We ran N12 on Ba2Ca2Au4BiSb3 (Cm) and found that its calculated E_g is 0.00 eV.

When tellurium dioxide (Pmc21) is calculated with r²SCAN and r²SCAN+rVV10, the refractive index n_a (E ∥ a) is 2.303, the index of refraction for b-polarized light is 2.168 and the refractive index n_c (E ∥ c) is 2.086. In experiments on TeO2 (P41212), the refractive index is 2.26 (in the basal plane). In experiments on TeO2 (paratellurite, P41212), the refractive index is 2.4119 (single crystal, at 632.8 nm, along c).